| Crystal | Space group | Functional | Isochoric heat capacity (50 K) [J/(mol K)] | Isochoric heat capacity (100 K) [J/(mol K)] | Isochoric heat capacity (200 K) [J/(mol K)] | Isochoric heat capacity (298 K) [J/(mol K)] | Isochoric heat capacity (600 K) [J/(mol K)] | Isochoric heat capacity (1000 K) [J/(mol K)] |
|---|---|---|---|---|---|---|---|---|
| scheelite-type lutetium vanadate (LuVO4) | I4_1/a | DFT (r2SCAN) | 16.8 | 46.8 | 87.6 | 110.4 | 136.2 | 144.6 |
| calcium magnesium cobalt fluoride CaMgCoF6 | P-31c | r2SCAN+U | 27.9 | 83.7 | 159.3 | 189.9 | 215.1 | 220.5 |